First-principles data

LuScNi₂Ga₄ (Amm2, #38) by PBEsol => conventional cell volume (16 atoms) 248.0 Å³
CdZn₃Se₄ (P-43m, #215) by PET-MAD-S 1.6 (machine-learned potential) => unit cell volume 193.4 Å³, number of formula units Z 1
PtPd₆Ag (Fm-3m, #225) by HSE06 => cell volume V (Z = 4) 485.9 Å³
InScAl2O6 (P21/c) by r2SCAN => volume of the unit cell (Z = 2) 217.9 Å³, volume per atom 10.90 Å³
La₂Te (I4/mmm, #139) by r2SCAN => conventional cell volume (Z = 4) 387.6 Å³
CsSnBi (C222₁, #20) by r²SCANh => unit-cell volume (24 atoms) 1049 Å³
TaCoNiAl (F-43m, #216) by r2SCAN (remark: doubtful: a missing or small moment may come from starting with too little spin, or none) => volume of the unit cell 206.7 Å³, number of formula units Z 4
ordered Sn₀.₅Ge₀.₂₅Si₀.₂₅ (I-42d, #122) by LDA => unit-cell volume (16 atoms) 424.6 Å³
RuPdP (F-43m, #216) by r2SCAN => volume of the unit cell 171.7 Å³, number of formula units Z 4
pyrite-type OsS₂ by r2SCAN => unit cell volume (Z = 4) 179.4 Å³
CoAsO₄ (C2/m, #12) by HSE06+D3(BJ) => unit cell volume (Z = 2) 120.9 Å³
Cu by GFN1-xTB (tight binding) => cell volume (4 atoms) 55.92 Å³
ilmenite-type NaMgCl₃ by PBEsol => unit-cell volume (hexagonal axes, Z = 6) 679.5 Å³
Ta₂W₆CoAl (P2/m, #10) by r2SCAN => conventional cell volume 470.7 Å³, number of formula units Z 3
ordered Hf₀.₅Ti₀.₅N (P-6m2, #187) by LDA => cell volume (4 atoms) 40.25 Å³
BiTe (Fm-3m) by r²SCAN+rVV10 => unit cell volume 266.0 Å³, number of formula units Z 4, volume per atom 33.25 Å³